Calculated properties

| compound | symmetry | method | CIELAB lightness L* | color coordinate a* | colour coordinate b* | CIE 1976 a,b chroma |
|---|---|---|---|---|---|---|
| CdK₂Sb₂ | C2/m | r2SCAN+rVV10 | 66 | 1 | -7 | 7 |
| Ag₄AcBa | P6/mmm | r2SCAN | 85 | -4 | 11 | 12 |
| Au₇Ba₂Ge | P-4m2 | r2SCAN | 82 | -4 | 6 | 7 |
| InNb₂Ti | P4/mmm | r2SCAN | 80 | -1 | 1 | 1 |
| Ru₃DyB₂ | P6/mmm | r2SCAN | 74 | 10 | 3 | 10 |
| InPd₅Sc₂ | Pbam | r2SCAN | 80 | 1 | -1 | 1 |
| Ti₄AsN₃ | P6₃/mmc | r2SCAN | 85 | -1 | 10 | 10 |
| La₆SbAs₃S₂ | C2/m | r2SCAN+rVV10 | 61 | -2 | -2 | 3 |